DFT results

crystal, symmetry, method, remark, result
wurtzite SiC, -, DFT (PBEsol), -, volume of the conventional unit cell (Z = 2) 41.36 Å³
Ca8Pd3Au, P422, DFT (r2SCAN), -, volume of the conventional unit cell 336.9 Å³; number of formula units Z 1
Na2AgAuTeSe, Pmm2, PET-MAD-S 1.6 (machine-learned potential), -, volume of the conventional unit cell (6 atoms) 142.5 Å³; volume per atom 23.75 Å³
NiRh3B3, R-3, DFT (r2SCAN), -, "volume of the conventional unit cell (hexagonal axes, 42 atoms) 433.4 Å³"
Nb3W4Mo, P4/mmm, DFT (PBEsol), -, volume of the conventional unit cell (8 atoms) 129.5 Å³; volume per atom 16.19 Å³
Cu2Cr3NbS8, R-3m, r2SCAN+rVV10, -, volume of the conventional unit cell (hexagonal axes) 729.2 Å³; number of formula units Z 3; volume per atom 17.36 Å³
Mo2NiRh, Cmmm, MS-PBEl, -, volume of the conventional unit cell 110.0 Å³; number of formula units Z 2
wurtzite SiGe, P63mc, PET-OMAD-S (machine-learned potential), -, volume of the conventional unit cell (4 atoms) 84.76 Å³
SC16 GaAs, -, DFT (r2SCAN), -, volume of the conventional unit cell 337.5 Å³; number of atoms in the cell 16
SrCuO6I, P-31c, DFT (PBEsol), -, volume of the conventional unit cell (18 atoms) 245.5 Å³
ScTaP2, R-3m, TM, -, volume of the conventional unit cell (hexagonal axes) 201.7 Å³; number of formula units Z 3
Cs2Se, Fm-3m, hybrid DFT (HSE06), -, volume of the conventional unit cell (12 atoms) 603.0 Å³; volume per atom 50.25 Å³
LaRuGe, P4/nmm, hybrid DFT (HSE06), -, volume of the conventional unit cell (6 atoms) 132.9 Å³
γ-InSe, R3m, "PET-OMATPES (a learned potential that was trained on r2SCAN), at its own relaxed structure and not DFT's", -, volume of the conventional unit cell (hexagonal axes) 371.8 Å³; number of formula units Z 6
Mg3PoSe2, I-4m2, r2SCAN+rVV10, -, volume of the conventional unit cell 349.7 Å³; number of formula units Z 2; volume per atom 29.14 Å³
WRuO4, Cmmm, SevenNet-l3i5 (machine-learned potential), doubtful: it relaxed to a cell whose proportions differ from the given one's by over 8%, volume of the conventional unit cell 138.3 Å³; number of atoms in the cell 12
ZnNiTcO4, C2221, r2SCAN+U, -, volume of the conventional unit cell 602.6 Å³; number of atoms in the cell 56; volume per atom 10.76 Å³
2H-SnS2, P-3m1, PET-OMat-S+D3(BJ) (machine-learned potential), -, volume of the conventional unit cell (Z = 1) 67.82 Å³
Mn3Ge2As, Cmcm, DFT (r2SCAN), -, volume of the conventional unit cell (24 atoms) 396.2 Å³
La2InSn, P4/mmm, SCAN+rVV10, -, volume of the conventional unit cell (Z = 1) 119.3 Å³; volume per atom 29.83 Å³
HfTiVTe6, P3m1, r2SCAN+D3(BJ), -, volume of the conventional unit cell 248.8 Å³; number of atoms in the cell 9
SnTa2O6, C2/c, r2SCAN+rVV10, -, volume of the conventional unit cell 460.8 Å³; number of atoms in the cell 36
ScNbV4, F-43m, hybrid DFT (HSE06), -, volume of the conventional unit cell (Z = 4) 376.0 Å³
YbB6, Pm-3m, BLYP, -, volume of the conventional unit cell 71.47 Å³; number of formula units Z 1
Ba2I3Br, P-3m1, SevenNet-0 (machine-learned potential), -, volume of the conventional unit cell 240.2 Å³; number of atoms in the cell 6
MgSc2O4, Cmce, DFT (PBEsol), -, volume of the conventional unit cell 319.4 Å³; number of formula units Z 4; volume per atom 11.41 Å³
B2 NiAl, Pm-3m, DFT (PBEsol), -, volume of the conventional unit cell (Z = 1) 23.44 Å³; volume per atom 11.72 Å³
W3Sn2, P21/m, DFT (r2SCAN), -, volume of the conventional unit cell (Z = 6) 624.3 Å³
monoclinic Cu2GeS3, -, hybrid DFT (HSE06), -, volume of the conventional unit cell (24 atoms) 447.3 Å³
AgIn2AsSe2, I-4m2, TPSS, -, volume of the conventional unit cell 347.7 Å³; number of formula units Z 2
YN, P63/mmc, DFT-LDA, -, volume of the conventional unit cell 65.30 Å³; number of atoms in the cell 4
LiRbK2OI2, I4mm, SevenNet-l3i5 (machine-learned potential), -, volume of the conventional unit cell 484.5 Å³; number of formula units Z 2